Calculated properties

| crystal | space group | case | theory | remark | midgap formation energy [eV] |
|---|---|---|---|---|---|
| Cd2 H2 O6 S1 | C2/c, No. 15 | lithium-for-cadmium substitution (Li_Cd), at the defect's most favorable μ limit | r²SCAN with HSE06 band edges | further charges may be stable | 1.19 |
| ordered Hg0.75Zn0.25S | P-43m, No. 215 | mercury-on-zinc antisite (Hg_Zn), at the defect's most favorable μ limit | r²SCAN+rVV10 with HSE06 band edges | - | 0.08 |
| Ba1 O8 P2 Zn2 | P2_1/c, No. 14 | oxygen vacancy (V_O), Wyckoff position 4e (0.44, 0.65, 0.62), at the chemical potential limit most favorable to the defect | r²SCAN with HSE06 band edges | further charges may be stable | 1.20 |
| Cl6 Dy1 Na3 | P2_1/c, No. 14 | chlorine vacancy (V_Cl), Wyckoff position 4e (0.25, 0.69, 0.42), at the chemical potential limit most favorable to the defect | r²SCAN+rVV10 with HSE06 band edges | - | -0.33 |
| Ba3 P2 Se8 | P2_1/c, No. 14 | fluorine-for-selenium substitution (F_Se), Wyckoff position 4e (0.12, 0.55, 0.15), at the chemical potential limit most favorable to the defect | r²SCAN+rVV10 with HSE06 band edges | - | 1.44 |
| ordered Mg0.5Cd0.5Te0.5Se0.5 | R3m, No. 160 | tellurium vacancy (V_Te), at the defect's most favorable μ limit | r²SCAN+rVV10 with HSE06 band edges | - | 1.17 |
| ZnSb2O6 | P42/mnm | Pr on Zn's site, in the growth that favours it most | r²SCAN with HSE06 band edges | further charges may be stable | 1.15 |
| Hg2P2O7·2H2O | P-1, No. 2 | sulfur-for-oxygen substitution (S_O), Wyckoff 2i, x = 0.16, y = 0.76, z = 0.02, at equilibrium with the decomposition phases | r²SCAN with HSE06 band edges | further charges may be stable | 5.01 |
| B2 Ba1 Hf1 O6 | R-3c, No. 167 | hafnium-on-barium antisite (Hf_Ba), at the defect's most favorable μ limit | r²SCAN with HSE06 band edges | - | 2.67 |
| O6 Pb1 Ti2 | C2/m, No. 12 | fluorine-for-oxygen substitution (F_O), Wyckoff 4i, x = 0.35, y = 0, z = 0.89, at equilibrium with the decomposition phases | r²SCAN with HSE06 band edges | - | -0.49 |
| Ba2 Bi1 Mg1 Sb1 | Cmc2_1, No. 36 | antimony vacancy (V_Sb), at the defect's most favorable μ limit | r²SCAN+rVV10 with HSE06 band edges | further charges may be stable | 1.26 |
| Ba2SrWO6 | C2/m | La on Sr's site, in the growth that favours it most | r²SCAN with HSE06 band edges | further charges may be stable | -1.55 |
| Lu1 O6 Y3 | C2, No. 5 | zirconium-for-lutetium substitution (Zr_Lu), 2a site, fractional coordinates 0, 0.5, 0, growth limit where the defect forms most readily | r²SCAN with HSE06 band edges | - | -1.52 |
| half-Heusler ScPtSb | - | germanium-for-antimony substitution (Ge_Sb), at the defect's most favorable μ limit | r²SCAN with HSE06 band edges | - | -0.38 |
| Au1 Br4 Rb1 | P2_1/c, No. 14 | oxygen-for-bromine substitution (O_Br), 4e site (0.46, 0.7, 0.33), in equilibrium with the decomposition products of the host | r²SCAN+rVV10 with HSE06 band edges | - | 2.49 |
| half-Heusler HoPdBi | - | hydrogen interstitial defect (H_i), at the defect's most favorable μ limit | r²SCAN with HSE06 band edges | - | 1.45 |
| Ba2 S4 Zr1 | I4/mmm, No. 139 | vanadium-for-zirconium substitution, at the defect's most favorable μ limit | r²SCAN+rVV10 with HSE06 band edges | The perfect crystal gains by a distortion that a defect or a carrier set off in another calculation, so it is probably unstable at 0 K, and these numbers are for the undistorted form | 0.64 |
| zinc-blende InSb | F-43m, No. 216 | cobalt-for-indium substitution (Co_In), at the defect's most favorable μ limit | r²SCAN+rVV10 with HSE06 band edges | further charges may be stable | 1.39 |
| Mg2SnGeP4 | I-4 | Li on Mg's site, site 2c at 0 0.5 0.25, in the growth that favours it most | r²SCAN with HSE06 band edges | - | 0.72 |
| ordered Hg0.25Cd0.75Te | P-4m2, No. 115 | cadmium interstitial (Cd_i), at the defect's most favorable μ limit | r²SCAN+rVV10 with HSE06 band edges | - | 1.24 |
| ordered Hf0.875Zr0.125O2 | P-1, No. 2 | fluorine-for-oxygen substitution (F_O), 2i site, fractional coordinates 0.24, 0.95, 0.36, growth regime where this defect forms most readily | r²SCAN with HSE06 band edges | further charges may be stable | -1.41 |
| Ba4Nb2O9 | P63/m | O vacancy, site 12i at 0.11 0.36 0.61, in the growth that favours it most | r²SCAN with HSE06 band edges | further charges may be stable | -1.13 |
| DyMoO4Cl | C2/m | Mg on Dy's site, in the growth that favours it most | r²SCAN with HSE06 band edges | - | 1.43 |
| CdIn4P4Se | R3m | Se vacancy, in the growth that favours it most | r²SCAN+rVV10 with HSE06 band edges | - | 1.29 |
| YAG (Y3Al5O12) | Ia-3d, No. 230 | copper-for-yttrium substitution (Cu_Y), at the defect's most favorable μ limit | r²SCAN with HSE06 band edges | - | 1.45 |
| Zn2WO4 | C2/c | interstitial H, in the growth that favours it most | r²SCAN with HSE06 band edges | - | 0.86 |
| SrSn2Cl6·5H2O | C2/c, No. 15 | oxygen-on-chlorine antisite (O_Cl), 8f site at (0.14, 0.17, 0.96), in equilibrium with the host's decomposition products | r²SCAN+rVV10 with HSE06 band edges | - | 0.87 |
| O9 Si3 Sn1 Sr1 | P-6c2, No. 188 | nitrogen-for-oxygen substitution (N_O), 6k position, fractional coordinates 0.42, 0.29, 0.25, growth optimized for forming this defect | r²SCAN with HSE06 band edges | further charges may be stable | 3.16 |
| B2 O4 Sr1 | Pbcn, No. 60 | strontium interstitial (Sr_i), at the defect's most favorable μ limit | r²SCAN with HSE06 band edges | further charges may be stable | 2.91 |
| hexagonal ZnTiO3 | - | cerium-for-zinc substitution (Ce_Zn), at the defect's most favorable μ limit | r²SCAN with HSE06 band edges | - | -0.26 |
| As4 Be1 Mg1 Sn2 | I-4, No. 82 | aluminum-for-magnesium substitution (Al_Mg), at the defect's most favorable μ limit | r²SCAN+rVV10 with HSE06 band edges | - | 0.01 |
| chalcopyrite Ga0.5Al0.5As | - | magnesium-for-aluminum substitution (Mg_Al), at the defect's most favorable μ limit | r²SCAN with HSE06 band edges | further charges may be stable | 0.24 |